Li$_2$O$_2$ (Immm), electron transport by HSE06+SOC -> maximum power factor divided by relaxation time at 300 K 20 ×10¹⁰ W/(m K² s), maximum power factor divided by relaxation time at 600 K 56 ×10¹⁰ W/(m K² s), maximum power factor divided by relaxation time at 900 K 92 ×10¹⁰ W/(m K² s)
La$_2$TeO$_6$ (P2$_1$2$_1$2$_1$), electron transport by HSE06+SOC -> maximum power factor divided by relaxation time at 300 K 3.1 ×10¹⁰ W/(m K² s), maximum power factor divided by relaxation time at 600 K 7.8 ×10¹⁰ W/(m K² s), maximum power factor divided by relaxation time at 900 K 12 ×10¹⁰ W/(m K² s)
BaGe$_2$S$_5$ (Fd$\bar{3}$m), electron transport by HSE06+SOC -> maximum power factor divided by relaxation time at 300 K 12 ×10¹⁰ W/(m K² s), maximum power factor divided by relaxation time at 600 K 18 ×10¹⁰ W/(m K² s), maximum power factor divided by relaxation time at 900 K 26 ×10¹⁰ W/(m K² s)
SrCa$_2$PN (P4/mmm), electron transport by r2SCAN+SOC (remark: The undoped crystal's own electrons and holes change the coefficient by 10 μV/K or more up to 10¹⁸ per cm³ at 900 K, and the second set's often at heavier doping and lower temperature too. Those values hang on the gap, and on giving electrons and holes the same relaxation time. r2SCAN usually makes a gap too narrow. HSE06 gives these bands a gap of 1.17 eV) -> (S²σ/τ)_max at T = 600 K subject to abs(S) ≥ 100 μV/K 11 ×10¹⁰ W/(m K² s), (S²σ/τ)_max at T = 900 K subject to abs(S) ≥ 100 μV/K 23 ×10¹⁰ W/(m K² s)
SrZnBi2 (I4/mmm), holes by r2SCAN+SOC (remark: The undoped crystal's own electrons and holes change the coefficient by 10 μV/K or more up to 10²⁰ per cm³ at 300 K, up to 10²¹ at 600 K and up to 10²¹ at 900 K, and the second set's often at heavier doping and lower temperature too. Those values, of which some even have their sign reversed, hang on the overlap, and on giving electrons and holes the same relaxation time. r2SCAN can close a real gap. HSE06 gives these bands no gap) -> maximum power factor divided by relaxation time at 300 K 16 ×10¹⁰ W/(m K² s), maximum power factor divided by relaxation time at 600 K 16 ×10¹⁰ W/(m K² s), maximum power factor divided by relaxation time at 900 K 2.8 ×10¹⁰ W/(m K² s)
gamma-InSe (R3m), electrons by HSE06+SOC -> (S²σ/τ)_max at T = 600 K subject to abs(S) ≥ 100 μV/K 3.9 ×10¹⁰ W/(m K² s), (S²σ/τ)_max at T = 900 K subject to abs(S) ≥ 100 μV/K 7.9 ×10¹⁰ W/(m K² s)
chalcopyrite CuGaS$_2$, valence-band holes by HSE06+SOC -> maximum power factor divided by relaxation time at 300 K 15 ×10¹⁰ W/(m K² s), maximum power factor divided by relaxation time at 600 K 45 ×10¹⁰ W/(m K² s), maximum power factor divided by relaxation time at 900 K 73 ×10¹⁰ W/(m K² s)
GaAl$_7$O$_{12}$ (R$\bar{3}$), valence-band holes by HSE06+SOC -> maximum power factor divided by relaxation time at 300 K 14 ×10¹⁰ W/(m K² s), maximum power factor divided by relaxation time at 600 K 18 ×10¹⁰ W/(m K² s), maximum power factor divided by relaxation time at 900 K 19 ×10¹⁰ W/(m K² s)
CdTe (P6422), holes by r2SCAN+SOC (remark: The undoped crystal's own electrons and holes change the coefficient by 10 μV/K or more up to 10¹⁹ per cm³ at 900 K, and the second set's often at heavier doping and lower temperature too. Those values hang on the gap, and on giving electrons and holes the same relaxation time. r2SCAN usually makes a gap too narrow. HSE06 gives these bands a gap of 0.81 eV) -> maximum power factor divided by relaxation time at 300 K 9.1 ×10¹⁰ W/(m K² s), maximum power factor divided by relaxation time at 600 K 19 ×10¹⁰ W/(m K² s), maximum power factor divided by relaxation time at 900 K 27 ×10¹⁰ W/(m K² s)
Tl2CO3 (C2/m), electrons by r2SCAN+SOC -> maximum power factor divided by relaxation time at 300 K 7.9 ×10¹⁰ W/(m K² s), maximum power factor divided by relaxation time at 600 K 24 ×10¹⁰ W/(m K² s), maximum power factor divided by relaxation time at 900 K 40 ×10¹⁰ W/(m K² s)
Ba$_2$SeS (R$\bar{3}$m), valence-band holes by r2SCAN+SOC -> (S²σ/τ)_max at T = 300 K subject to abs(S) ≥ 100 μV/K 23 ×10¹⁰ W/(m K² s)
PdPt$_3$Se$_8$ (R$\bar{3}$m), electron transport by HSE06+SOC -> maximum power factor divided by relaxation time at 300 K 6.1 ×10¹⁰ W/(m K² s), maximum power factor divided by relaxation time at 600 K 16 ×10¹⁰ W/(m K² s), maximum power factor divided by relaxation time at 900 K 29 ×10¹⁰ W/(m K² s)
dolomite-type MgSn(BO$_3$)$_2$, valence-band holes by r2SCAN+SOC -> maximum power factor divided by relaxation time at 300 K 40 ×10¹⁰ W/(m K² s), maximum power factor divided by relaxation time at 600 K 57 ×10¹⁰ W/(m K² s), maximum power factor divided by relaxation time at 900 K 61 ×10¹⁰ W/(m K² s)
ZnSnO$_3$ (R$\bar{3}$c), electron transport by HSE06+SOC -> maximum power factor divided by relaxation time at 300 K 2.0 ×10¹⁰ W/(m K² s), maximum power factor divided by relaxation time at 600 K 5.5 ×10¹⁰ W/(m K² s), maximum power factor divided by relaxation time at 900 K 9.9 ×10¹⁰ W/(m K² s)
Sr$_2$SeS (R$\bar{3}$m), valence-band holes by r2SCAN+SOC -> maximum power factor divided by relaxation time at 300 K 6.1 ×10¹⁰ W/(m K² s), maximum power factor divided by relaxation time at 600 K 19 ×10¹⁰ W/(m K² s), maximum power factor divided by relaxation time at 900 K 37 ×10¹⁰ W/(m K² s)
Ag$_2$InAlO$_4$ (P$\bar{3}$m1), electron transport by HSE06+SOC -> maximum power factor divided by relaxation time at 300 K 2.7 ×10¹⁰ W/(m K² s), maximum power factor divided by relaxation time at 600 K 7.2 ×10¹⁰ W/(m K² s), maximum power factor divided by relaxation time at 900 K 12 ×10¹⁰ W/(m K² s)